DFT results

cubic Cs3 F1 O4 Te1 (P-43m) by DD-RSH-CAM => calculated VBM–CBM gap 8.23 eV
Zr2Se3S3 (Pm) by HSE => calculated VBM–CBM gap 1.27 eV
SnBiAsS (Pmm2) by HSE => calculated VBM–CBM gap 0.00 eV
tetragonal Cs1 H4 K1 Rb2 (P4/mmm), (001) in-plane biaxial strain of -1.5% by r²SCAN => calculated VBM–CBM gap 2.55 eV